formula, space group, functional, result
Mo3B4, "Immm, No. 71", r2SCAN, volume of the conventional unit cell (Z = 2) 134.5 Å³
HfFeIrGa, F-43m, PET-OMat-S (machine-learned potential), volume of the conventional unit cell (Z = 4) 237.1 Å³